First-principles data

| crystal | symmetry | method | result |
|---|---|---|---|
| Ag2BaS4Ti | I222 | r²SCAN | energy above hull 2 meV/atom; cohesive energy 4.30 eV/atom; density 4.54 g/cm³ |
| F6KPu | P-31c | r²SCAN | energy above hull 0.0 meV/atom; cohesive energy 4.55 eV/atom; density 4.15 g/cm³; formation energy with spin-orbit coupling -3.430 eV/atom |
| Ga2HfO8Sr3 | P-3m1 | r²SCAN | energy above hull 79 meV/atom; cohesive energy 5.76 eV/atom; density 5.87 g/cm³; formation energy with spin-orbit coupling -2.894 eV/atom |
| garnet-type Ge3O12Sr3Y2 | - | r²SCAN | energy above hull 0.0 meV/atom; cohesive energy 5.87 eV/atom; density 5.01 g/cm³ |
| FrNb3O10Ra2 | P4/mmm | r²SCAN | energy above hull 7 meV/atom; density 7.13 g/cm³; formation energy with spin-orbit coupling -2.974 eV/atom |
| GeRbS3Y | P21/m | r²SCAN+rVV10 | energy above hull 48 meV/atom; cohesive energy 4.62 eV/atom; density 3.44 g/cm³ |
| Ca2O6TaV | P-1 | r²SCAN+U | energy above hull 17 meV/atom; density 5.77 g/cm³; formation energy with spin-orbit coupling -3.223 eV/atom |
| C7H7NO4S | P21/c | r²SCAN+rVV10 | energy above hull 403 meV/atom; cohesive energy 4.72 eV/atom; density 1.72 g/cm³ |